Computed values

1. tetragonal K4O5Rh in I4: r²SCAN total magnetic moment per atom 0.00 μB/atom
2. monoclinic BHfIn in C2/m: r²SCAN total magnetic moment per atom 0.00 μB/atom
3. C14 Co3Mo2Si: r²SCAN total magnetic moment per atom 0.11 μB/atom
4. tetragonal FGdSe in P4/nmm: r²SCAN total magnetic moment per atom 0.00 μB/atom